We ran hybrid DFT (HSE06) on a neutral missing Ta atom (v_Ta) (15-fold site) in hexagonal Ta4Al3 (space group P6/mmm) (28-atom supercell, Al-rich conditions) (remark: doubtful: it includes the strain energy of another functional's geometry) and found that its defect formation enthalpy ΔH_f is 2.7 eV.
We ran DFT (r2SCAN) on a neutral missing Pt atom (v_Pt) in orthorhombic Sc2IrPt (space group Cmmm) (32-atom cell, chemical potentials of the pure elements) and found that its defect formation enthalpy ΔH_f is 1.9 eV.
We ran vdW-DF3-opt2 on a neutral missing Se atom (v_Se) in monoclinic SnZnSeTe (space group Cm) (36-atom cell, chemical potentials of the pure elements) (remark: doubtful: it includes the strain energy of another functional's geometry) and found that its defect formation enthalpy ΔH_f is 1.8 eV.
We ran hybrid DFT (HSE06) on a neutral missing Zr atom (v_Zr) in cubic ScZrIrAg (space group F-43m) (32-atom cell, chemical potentials of the pure elements) (remark: doubtful: it includes the strain energy of another functional's geometry) and found that its defect formation enthalpy ΔH_f is 1.0 eV.
We ran r²SCAN+D3(BJ)-ATM on a neutral missing Mg atom (v_Mg) (site 2 of 2) in monoclinic Mg2Cd3ZnTe6 (space group Cm) (36-atom cell, chemical potentials of the pure elements) and found that its defect formation enthalpy ΔH_f is 4.1 eV.
When a neutral missing Y atom (v_Y) (next to 2 P, 1 Si and 3 Te) in monoclinic Y4SiPTe2 (space group P2/m) (32-atom cell, chemical potentials of the pure elements) is calculated with r²SCAN+SOC (remark: doubtful: it includes the strain energy of another functional's geometry), the defect formation enthalpy ΔH_f is 3.6 eV.
We ran DFT (r2SCAN) on a neutral missing Mn atom (v_Mn) in cubic MnRuRhSb (space group F-43m) (μ_Mn at the Mn-rich limit) and found that its defect formation enthalpy ΔH_f is 0.9 eV.
We ran BLYP on neutral Ca on the I site (Ca_I) in rhombohedral KCa2O6I (space group R3) (40-atom cell, chemical potentials of the pure elements) (remark: doubtful: it includes the strain energy of another functional's geometry) and found that its defect formation enthalpy ΔH_f is 1.2 eV.